1. trichromium dicarbide (Cmcm): PBEsol volume of the conventional unit cell (20 atoms) 174.1 Å³
2. MgNbRu₂ (P4/mmm): r2SCAN volume of the conventional unit cell 61.44 Å³, number of atoms in the cell 4
3. RbSn₂P₃O₁₂ (R-3): MACE-MPA-0 (machine-learned potential) volume of the conventional unit cell (hexagonal axes) 1527 Å³, number of formula units Z 6
4. Na₄AgI₅ (R-3m): r2SCAN volume of the conventional unit cell (hexagonal axes) 974.1 Å³, number of formula units Z 3, volume per atom 32.47 Å³
5. Y2Ir2Si (C2/c): r2SCAN volume of the conventional unit cell (Z = 4) 394.6 Å³, volume per atom 19.73 Å³
6. TbTiVN4 (Pnma): r2SCAN volume of the conventional unit cell 359.5 Å³, number of formula units Z 4
7. Mo₃Ni₂ (C2/m): SevenNet-l3i5 (machine-learned potential) volume of the conventional unit cell (10 atoms) 139.7 Å³
8. Pb₂STe (Cmmm): PET-OMat-S (machine-learned potential) volume of the conventional unit cell 996.0 Å³, number of formula units Z 8